V3Sn(110) (Pm-3n) contact to InGaP2(100) (P-4m2) [zincblende (110)]; r²SCAN+rVV10 with HSE06 band edges (remark: this method failed a lab check: a barrier's change between two metals on one substrate); n-type Schottky barrier: 0.70 eV; p-type Schottky barrier: 1.08 eV
NbSi2/AlP(001) interface; r²SCAN with HSE06 band edges (remark: this method failed a lab check: a barrier's change between two contacts on one III–V crystal; this method failed a lab check: a barrier's change between two nitrides or other such compounds on Si or Ge); n-type Schottky barrier: 0.71 eV; p-type Schottky barrier: 1.54 eV
SrAg5(0001) (P6/mmm) contact to CaNb2O4(010) (Pbcm); r²SCAN+rVV10 with HSE06 band edges (remark: this method failed a lab check: a barrier's change between two metals on one substrate); n-type Schottky barrier: 2.07 eV; p-type Schottky barrier: 0.02 eV
Sb_Si at the Sc3Si5(11-20)/Si(001) interface, impurity sheet density 1.12×10¹⁴ cm⁻²; DFT-r2SCAN (remark: the Fermi level reaches a band edge; an idealized interface; this method failed its lab check); n-type SBH: 0.03 eV; Schottky barrier height for holes: 0.74 eV
Au(100) (Fm-3m) contact to SrHfO3(010) (Pnma); r²SCAN+rVV10 with HSE06 band edges (remark: this method failed a lab check: a barrier's change between two metals on one substrate); n-type Schottky barrier: 2.85 eV; p-type Schottky barrier: 2.90 eV
Mo2B(001) (I4/mcm) contact to GaP(100) (F-43m); r²SCAN+rVV10 with HSE06 band edges (remark: this method failed a lab check: a barrier's change between two metals on one substrate); n-type Schottky barrier: 1.58 eV; p-type Schottky barrier: 0.634 eV
Cr2AlC(0001) (P63/mmc) contact to Sc2S3(001) (Fddd); r²SCAN+rVV10 with HSE06 band edges (remark: this method failed a lab check: a barrier's change between two metals on one substrate); n-type Schottky barrier: 0.20 eV; p-type Schottky barrier: 1.73 eV
NbRu(101) (P4/mmm) contact to YNiSb(110) (F-43m); r²SCAN+rVV10 with HSE06 band edges (remark: this method failed a lab check: a barrier's change between two metals on one substrate); n-type Schottky barrier: -0.0156 eV; p-type Schottky barrier: 0.416 eV
Cmcm TiSi2(021) on C2/c SrAl4O7(110); r²SCAN+rVV10 with HSE06 band edges (remark: this method failed a lab check: a barrier's change between two metals on one substrate); n-type Schottky barrier: 1.48 eV; p-type Schottky barrier: 4.11 eV
Sc/AlGaAs2(001) interface; r²SCAN with HSE06 band edges (remark: this method failed a lab check: a barrier's change between two contacts on one III–V crystal; this method failed a lab check: a barrier's change between two nitrides or other such compounds on Si or Ge); n-type Schottky barrier: 0.492 eV; p-type Schottky barrier: 1.25 eV
Ti4O5(001) (I4/m) contact to Ca4Bi2O(001) (I4/mmm); r²SCAN+rVV10 with HSE06 band edges (remark: this method failed a lab check: a barrier's change between two metals on one substrate); n-type Schottky barrier: 0.74 eV; p-type Schottky barrier: 0.18 eV
Mg/AlAs(001) interface; r²SCAN with HSE06 band edges (remark: this method failed a lab check: a barrier's change between two contacts on one III–V crystal; this method failed a lab check: a barrier's change between two nitrides or other such compounds on Si or Ge); n-type Schottky barrier: 0.764 eV; p-type Schottky barrier: 1.23 eV